With r2SCAN+U, we obtain for orthorhombic Sr3CaMnTi3O12 [Pma2] a magnitude of the Mn quadrupole coupling constant of 26.4 MHz and a highest Mn NQR frequency of 7.78 MHz.
With r2SCAN+rVV10 with HSE06 band edges, we obtain for a Se antisite on the W site in monoclinic W2SeS3 [Pm] (Wyckoff site 1a, (x, y, z) = (0, 0, 0), atomic chemical potentials minimizing the defect formation energy) a defect formation energy at the valence band maximum (q = +2) of 4.85 eV, a defect formation energy at the valence band maximum (q = +1) of 3.92 eV, a defect formation energy at the valence band maximum (q = 0) of 3.87 eV, a defect formation energy at the valence band maximum (q = -1) of 4.64 eV, a defect formation energy at the valence band maximum (q = -2) of 5.94 eV and a defect formation energy at the valence band maximum (q = -3) of 8.14 eV.